Simulation summary

With r2SCAN+rVV10, we obtain for CeBr₂ (P6₃/mmc, no. 194) (remark: the magnetic order is undecided) a total spin moment per formula unit of 2.00 μB.
Calculations on FeNi₇Ge₄O₁₆ (P-1, no. 2) with PBE+U (remark: another spin order may be lower) yield a total magnetic moment per formula unit of 1.99 μB.
Calculations on SrCoSi (P4/nmm, no. 129) with r2SCAN+rVV10 yield a magnetic moment of 0.00 μB/formula unit.
With r2SCAN, we obtain for Ba5C2F2 (C2/m) (remark: the magnetic order is undecided) a total magnetic moment of 0.64 μB per formula unit.
With PBEsol, we obtain for WCo2 (Fd-3m) a net moment of 0.42 μB per formula unit.
Calculations on GeO₂ (Pmn2₁, no. 31) with HSE06 yield a total magnetic moment per formula unit of 0.00 μB.
With r2SCAN+U+rVV10, we obtain for Rb₂CuMnCl₆ (C2, no. 5) a magnetic moment of 0.00 μB per formula unit.
Calculations on VClF (I4₁md, no. 109) with r2SCAN+U yield a magnetic moment of 0.00 μB/formula unit.
With r2SCAN+rVV10, we obtain for MnNiPdO₆ (P312, no. 149) (remark: another spin order may be lower) a total magnetic moment per formula unit of 3.00 μB.
With r2SCAN+rVV10, we obtain for Cs₈CuAu₈I₁₆Br₇ (P1, no. 1) a net magnetic moment of 0.00 μB/formula unit.
Calculations on Ba₃SrCu₂Si₄O₁₄ (Cm, no. 8) with r2SCAN (remark: another spin order may be lower) yield a net magnetic moment per formula unit of 2.00 μB.
Calculations on PdCoCu₄ (Pmmm, no. 47) with r2SCAN (remark: another spin order may be lower) yield a net moment of 1.82 μB/formula unit.
Calculations on K₃Cu₃Se₂S (Pmmn, no. 59) with r2SCAN+rVV10 yield a total spin moment of 0.00 μB/formula unit.
With r2SCAN, we obtain for MoAlSi (P3₁12, no. 151) a total magnetic moment of 0.00 μB per formula unit.
Calculations on Pa₂BeB₁₀ (P4/mmm, no. 123) with r2SCAN yield a magnetic moment per formula unit of 0.00 μB.
Calculations on Mg₄Pt₂Ag (R-3m, no. 166) with r2SCAN yield a net magnetic moment of 0.00 μB per formula unit.